{"compound": "In3La", "space_group": "Pm-3m", "method": "DFT-PBEsol", "electron mean free path (EMFP) at 300 K [nm]": 8.394}
{"compound": "cubic antiperovskite Ca3NSn", "method": "DFT-PBEsol", "electron mean free path (EMFP) at 300 K [nm]": 4.335}
{"compound": "B1 lanthanum monotelluride", "method": "DFT-PBEsol", "electron mean free path (EMFP) at 300 K [nm]": 5.977}
{"compound": "rock-salt hafnium mononitride", "space_group": "Fm-3m", "method": "DFT-PBEsol", "electron mean free path (EMFP) at 300 K [nm]": 6.034}